{"formula": "La2Ni7", "sg": "P63/mmc", "xc": "DFT (r2SCAN)", "unscreened free-electron (Drude) plasma energy [eV]": 2.27, "minimum Drude plasma frequency over polarization directions [eV]": 1.67, "lowest-energy plasmon [eV]": 11.13, "localized surface plasmon resonance quality factor −ε_1/ε_2 at 633 nm": 0.10, "solar absorptance α_s (opaque) [%]": 39, "VLT (10 nm film) [%]": 20}
{"formula": "Cs2P2SO5", "sg": "Imm2, #44", "case": "-1% biaxial strain in the (001) plane", "xc": "DFT-PBEsol", "lowest optical-branch frequency at the BZ center (negative for an imaginary mode) [cm-1]": -45.57, "ε_∞ (isotropic average)": 2.469, "polarization-averaged long-wavelength refractive index": 1.571}
{"formula": "BaSrOSe", "sg": "Pca21, #29", "xc": "r²SCAN+rVV10", "mean atomic volume [A^3/atom]": 29.8}
{"formula": "manganese iron silicide (MnFeSi2)", "sg": "Fm-3m, #225", "xc": "DFT (r2SCAN)", "mean atomic volume [A^3/atom]": 10.3}
{"formula": "intermetallic MgHfZn3", "sg": "Cmcm, #63", "xc": "DFT (r2SCAN)", "magnitude of C_Q(Hf) [MHz]": 2460, "Hf NQR frequency ν_NQR (highest line) [MHz]": 527}
{"formula": "KOsONBr5", "sg": "P-1, #2", "xc": "r²SCAN+rVV10", "magnitude of the Os spin magnetic moment with spin-orbit coupling [Bohr magnetons]": 0.33}
{"formula": "terbium holmium sulfide (TbHo3S6)", "sg": "P21/m, #11", "case": "point defect Ho_Tb, in the growth that favours it most", "xc": "r²SCAN with HSE06 band edges", "formation energy at the VBM for charge state +2 [eV]": 0.26, "formation energy at the VBM for charge state 0 [eV]": 0.14}
{"formula": "stannite-type Cu2ZnSiTe4", "case": "zinc 2p3/2 core state", "xc": "hybrid DFT (HSE06)", "BE relative to the VBM [eV]": 1019.22}
{"formula": "bismuth telluride (Bi2Te3)", "sg": "C2/m, #12", "xc": "r²SCAN+rVV10 shifted to the HSE06 gap", "refractive index at 589 nm for light polarized at 32° to a": 3.24, "refractive index along the b axis at 589 nm": 6.59, "principal refractive index at 589 nm (axis inclined 37° to c)": 6.62, "experimental value": "Bi2Te3 (phase not stated): refractive index = 9.2 (single crystal, in the basal plane, over 8-14 um wavelength)"}
{"formula": "Hf2Ta3Al6", "sg": "Cmmm", "xc": "DFT-PBEsol", "heat of formation [eV atom⁻¹]": -0.22}
{"formula": "intermetallic La3Cu2Sn2", "sg": "Immm, #71", "xc": "DFT (r2SCAN)", "DOS at E_F with SOC [per eV per atom]": 0.58}
{"formula": "CuSc0.733Ga0.267O2", "sg": "R-3m", "case": "random alloy", "xc": "DFT (r2SCAN)", "enthalpy of mixing [meV/atom]": 21.5, "interaction parameter Ω [eV per shared site]": 0.439, "mass per unit volume [g/cm^3]": 4.99, "volume expansion relative to Vegard's rule [%]": 0.1}
{"formula": "pyrite-type SnO2", "sg": "Pa-3", "case": "Al on Sn's site, in the growth that favours it most", "xc": "r²SCAN with HSE06 band edges", "remark": "further charges may be stable", "formation energy with the Fermi level at midgap [eV]": 2.31}
{"formula": "titanium tantalum gallium nitride (Ti3TaGa2N2)", "sg": "P3m1, #156", "xc": "MACE-MPA-0 (machine-learned potential)", "lowest optical-branch frequency at the BZ center (negative for an imaginary mode) [cm-1]": 72.98}
{"formula": "TiTeSe4", "sg": "Imma", "xc": "r²SCAN+rVV10", "electron effective mass [m_0]": 0.53}
{"formula": "Sn3Sb2As", "sg": "I4/mmm, #139", "xc": "r²SCAN+rVV10", "G [GPa]": 36.0, "Young's modulus (Y) [GPa]": 91.0, "negative ratio of transverse to axial strain": 0.26, "mass per unit volume [g/cm^3]": 6.95, "modulus of hydrostatic compression [GPa]": 64.4, "universal anisotropy factor A_U": 1.1}
{"formula": "Tl2HfI2Cl4", "sg": "C2/m", "xc": "r²SCAN+rVV10", "mean atomic volume [A^3/atom]": 31.4}
{"formula": "K5O2Br", "sg": "Cmcm, #63", "xc": "DFT (r2SCAN)", "r2SCAN gap without SOC [eV]": 1.22}
{"formula": "RbNa2BiI6", "sg": "R3", "xc": "r²SCAN+rVV10", "minimum bismuth–iodine bond distance d_min [Å]": 3.07, "minimum sodium–iodine bond distance d_min [Å]": 3.15, "minimum rubidium–iodine bond distance d_min [Å]": 3.52}
{"formula": "SrPbCdO2Br2", "sg": "Cm", "xc": "DFT (r2SCAN)", "principal EFG component V_zz at the Sr site [×10²¹ V/m²]": 6.80, "(V_xx − V_yy)/V_zz at the Sr site": 0.33, "magnitude of C_Q(Sr) [MHz]": 50.1, "Sr NQR frequency ν_NQR (highest line) [MHz]": 8.28, "principal EFG component V_zz at the Pb site [×10²¹ V/m²]": 30.1, "(V_xx − V_yy)/V_zz at the Pb site": 0.98}
{"formula": "C14H16N2OPd", "sg": "P-1, #2", "xc": "r²SCAN+SOC", "spin splitting ΔE_VB [meV]": 0.00, "valence-band linear Rashba/Dresselhaus spin-splitting coefficient [eV Å]": 0.00, "spin-orbit-induced spin splitting in the conduction band [meV]": 0.00, "coefficient α of the linear-in-k spin splitting in the conduction band [eV Å]": 0.00}
{"formula": "BaAsN", "sg": "C2/m, #12", "xc": "r²SCAN+rVV10", "magnitude of C_Q(As) [MHz]": 211, "As NQR frequency ν_NQR (highest line) [MHz]": 110, "principal EFG component V_zz at the N site [×10²¹ V/m²]": 7.13, "(V_xx − V_yy)/V_zz at the N site": 0.54, "magnitude of C_Q(N) [MHz]": 3.52, "N NQR frequency ν_NQR (highest line) [MHz]": 3.12}
{"formula": "NaLi3(NO3)4", "sg": "R32", "xc": "DFT (r2SCAN)", "principal EFG component V_zz at the Na site [×10²¹ V/m²]": -0.57, "(V_xx − V_yy)/V_zz at the Na site": 0.00, "magnitude of C_Q(Na) [MHz]": 1.44, "Na NQR frequency ν_NQR (highest line) [MHz]": 0.722, "principal EFG component V_zz at the Li site [×10²¹ V/m²]": -0.019, "(V_xx − V_yy)/V_zz at the Li site": 0.90}
{"formula": "gold tin arsenide (Au2SnAs)", "sg": "R-3m, #166", "xc": "DFT (r2SCAN)", "CIELAB lightness L*": 91, "color coordinate a*": 1, "CIE 1976 b* coordinate": 1, "chroma (C*_ab)": 1}